Computed values

- CrGaB2O6 (R-3), +0.75% uniaxial strain along [0001]: PBEsol (remark: doubtful) harmonic mean of the directional hole effective masses 3.966 mₑ
- Al4CO4 (Cmc21), +6.75% shear strain between [010] and [100]: r2SCAN (remark: doubtful) harmonic mean of the directional hole effective masses 4.852 mₑ
- Ga2ScN3 (Imm2): TASK (remark: doubtful) harmonic mean of the directional hole effective masses 1.840 mₑ
- Cs2PdBr3Cl (Amm2): PBEsol+SOC harmonic mean of the directional hole effective masses 3.282 mₑ
- C26H12Se8 (P-1): PBEsol+D3 harmonic mean of the directional hole effective masses 2.240 mₑ
- Mg2CaS3 (P-3m1): LDA harmonic mean of the directional hole effective masses 0.488 mₑ
- alpha-Mg2C3, at 3 GPa: PBEsol (remark: doubtful) harmonic mean of the directional hole effective masses 1.257 mₑ
- MgGe2S2Se (Immm): PBEsol harmonic mean of the directional hole effective masses 0.136 mₑ
- Al2GaN2P (Cm): MGGAC harmonic mean of the directional hole effective masses 0.441 mₑ
- In4SiO8 (C2/m): PBEsol (remark: doubtful: two programs disagree under PBEsol) harmonic mean of the directional hole effective masses 7.935 mₑ
- In2CH2 (P-3m1): PBEsol (remark: doubtful) harmonic mean of the directional hole effective masses 0.257 mₑ
- MgIn2CdCl6 (R3): LDA harmonic mean of the directional hole effective masses 1.364 mₑ
- ordered Na0.25Li1.75O (Imm2): PBEsol harmonic mean of the directional hole effective masses 1.678 mₑ, maximum zone-centre phonon frequency ω_max of the modelled cell 664.3 cm-1
- BeLi2SiTe4 (P1): r2SCAN harmonic mean of the directional hole effective masses 0.649 mₑ
- Rb2GeClBr5 (I4mm), +0.8% biaxial strain in the (001) plane: HSE06 (remark: doubtful) harmonic mean of the directional hole effective masses 1.281 mₑ
- Na2FeC5N6H4O3 (Pnnm): MS1 (remark: doubtful) harmonic mean of the directional hole effective masses 5.522 mₑ
- Al2Se5 (I4/m): r2SCAN+D4 harmonic mean of the directional hole effective masses 0.843 mₑ
- Sr2AuAs (R3m): PBEsol (remark: doubtful: the gap is so narrow that the bands may be inverted) harmonic mean of the directional hole effective masses 1.278 mₑ
- Al4ZnP4S (R3m): PBEsol harmonic mean of the directional hole effective masses 0.435 mₑ, G_H 43.38 GPa, Young's modulus (Voigt–Reuss–Hill average) 111.1 GPa, C11 150.8 GPa, C12 55.38 GPa
- ScSiTe3 (P-31m): rVV10 harmonic mean of the directional hole effective masses 0.321 mₑ, G_H 16.65 GPa, Young's modulus (Voigt–Reuss–Hill average) 41.68 GPa, C11 74.88 GPa, C12 19.06 GPa
- BiYLa2O4Te2 (Amm2): PBEsol harmonic mean of the directional hole effective masses 0.633 mₑ
- Pb4SbBr5 (C2/m): PBEsol harmonic mean of the directional hole effective masses 0.215 mₑ, G_H 7.81 GPa, Young's modulus (Voigt–Reuss–Hill average) 19.82 GPa, Poisson's ratio (Hill) 0.269, speed of sound (longitudinal, polycrystalline) 1.989 km s⁻¹
- CaSrSiO4 (Cmcm): r2SCAN (remark: doubtful) harmonic mean of the directional hole effective masses 1.100 mₑ
- NbVO5 (P4/nmm), +0.75% uniaxial strain along [100]: r2SCAN+rVV10 harmonic mean of the directional hole effective masses 2.168 mₑ